{"formula": "Cr2VS4", "sg": "Cm", "xc": "r2SCAN and HSE06", "remark": "signs depend on the cell's orientation", "piezoelectric stress constant (e31) [C/m²]": 0.04, "piezoelectric stress constant (e32) [C/m²]": 0.13, "piezoelectric stress constant (e33) [C/m²]": -0.66, "piezoelectric stress constant (e35) [C/m²]": -0.10}
{"formula": "4H-SiC", "sg": "P63mc", "xc": "r²SCAN", "remark": "signs depend on the cell's orientation", "piezoelectric stress constant (e15) [C/m²]": 0.01, "piezoelectric stress constant (e31) [C/m²]": -0.04, "piezoelectric stress constant (e33) [C/m²]": 0.12}
{"formula": "GaO", "sg": "P41212", "xc": "r²SCAN", "remark": "signs depend on the cell's orientation", "piezoelectric stress constant (e14) [C/m²]": -0.11}
{"formula": "Cd2ZnS3", "sg": "Imm2", "xc": "r²SCAN", "remark": "signs depend on the cell's orientation", "piezoelectric stress constant (e15) [C/m²]": 0.26, "piezoelectric stress constant (e24) [C/m²]": -0.27, "piezoelectric stress constant (e31) [C/m²]": 0.23, "piezoelectric stress constant (e32) [C/m²]": -0.25, "piezoelectric stress constant (e33) [C/m²]": 0.03}
{"formula": "Rb2Ga2P2S9", "sg": "Pmn21", "xc": "r2SCAN+rVV10 and r2SCAN", "remark": "signs depend on the cell's orientation", "piezoelectric stress constant (e15) [C/m²]": -0.08, "piezoelectric stress constant (e24) [C/m²]": -0.07, "piezoelectric stress constant (e31) [C/m²]": -0.03, "piezoelectric stress constant (e32) [C/m²]": -0.04, "piezoelectric stress constant (e33) [C/m²]": 0.05}
{"formula": "defect chalcopyrite CdAl2Te4", "xc": "r2SCAN+rVV10 and r2SCAN", "remark": "signs depend on the cell's orientation", "piezoelectric stress constant (e14) [C/m²]": 0.13, "piezoelectric stress constant (e15) [C/m²]": -0.02, "piezoelectric stress constant (e31) [C/m²]": -0.01, "piezoelectric stress constant (e36) [C/m²]": 0.12}
{"formula": "LiNb3O8", "sg": "Cm", "xc": "r²SCAN", "remark": "signs depend on the cell's orientation", "piezoelectric stress constant (e31) [C/m²]": 0.22, "piezoelectric stress constant (e32) [C/m²]": -1.37, "piezoelectric stress constant (e33) [C/m²]": 1.12, "piezoelectric stress constant (e35) [C/m²]": -0.75}
{"formula": "BaGeSi3O9", "sg": "P-6c2", "xc": "r²SCAN", "remark": "signs depend on the cell's orientation", "piezoelectric stress constant (e22) [C/m²]": 0.06}